First-principles data

At the mBEEF level, Al4NAs3 (#38) shows a unit cell volume (16 atoms) of 305.9 Å³ and a volume per atom of 19.12 Å³. At the MACE-MPA-0+D3(BJ) (machine-learned potential) level, AgInSTe (#9) shows a conventional cell volume (16 atoms) of 456.7 Å³. At the r²SCAN level, TiNb5N6 (#155) shows a unit cell volume (hexagonal axes) of 383.8 Å³, a number of atoms in the cell of 36 and a volume per atom of 10.66 Å³. According to r²SCAN, ZnHfRuO6 (P-421m) has a cell volume (18 atoms) of 207.4 Å³.